{"formula": "Sn2Au2AgIn", "sg": "Immm", "case": "using the InCuAu2Sn2 cell parameters", "xc": "LDA", "calculated band gap [eV]": 0.00}
{"formula": "Rh3Li5O8", "sg": "R-3m", "xc": "r²SCAN", "magnetic moment [Bohr magnetons per atom]": 0.00}
{"formula": "NaCl-type barium sulfide", "xc": "GW (G0W0 from PBE)", "calculated minimum direct band gap [eV]": 3.530, "experimental value": "smallest direct gap = 3.94 eV (NaCl type, single crystal, 2 K, direct gap at X point)"}
{"formula": "Rh2TaHf", "sg": "I4/mmm", "xc": "GGA-PBE", "density [g cm⁻³]": 14.07, "energy above the lowest-energy combination of other phases [meV/atom]": 130, "cohesive energy per atom [eV per atom]": 7.07, "D(EF) [per eV per atom]": 1.07}
{"formula": "Ni2In-type barium fluoride", "xc": "GGA-PBE", "ΔEf [eV per atom]": -3.75, "experimental value": "BaF2 (Fm-3m): formation enthalpy = -1208 kJ/mol (298 K)"}
{"formula": "AlCo4Si2P", "sg": "P1", "xc": "GGA-PBE", "density [g cm⁻³]": 6.55, "energy above the lowest-energy combination of other phases [meV/atom]": 43, "cohesive energy per atom [eV per atom]": 5.07, "D(EF) [per eV per atom]": 0.17}
{"formula": "In2GaN3", "sg": "P-3m1", "case": "+3% biaxial strain in the (0001) plane, other dimensions held", "xc": "GGA-PBEsol", "mean nearest-neighbour (NN) spacing [Å]": 2.278, "distance from gallium to the closest atom in its first coordination shell [Å]": 2.225, "maximum distance from Ga to its first-shell neighbors [Å]": 2.225}
{"formula": "Bi3Sb", "sg": "Cmc2_1", "case": "spin polarization neglected", "xc": "r2SCAN+D4", "mean atomic volume [Å³ per atom]": 34.6}
{"formula": "beryllium hydride (BeH2)", "sg": "I-42d", "xc": "HSE", "calculated minimum direct band gap [eV]": 7.09}
{"formula": "ZnBe5N4", "sg": "P-3m1", "xc": "r²SCAN", "ΔEf [eV per atom]": -0.94}
{"formula": "UPtO4", "sg": "C2/m", "xc": "r²SCAN", "magnetic moment [Bohr magnetons per atom]": 0.00}
{"formula": "AuSrSiH", "sg": "P3m1", "xc": "r²SCAN", "density [g cm⁻³]": 7.14, "energy above the lowest-energy combination of other phases [meV/atom]": -16, "D(EF) [per eV per atom]": 0.34}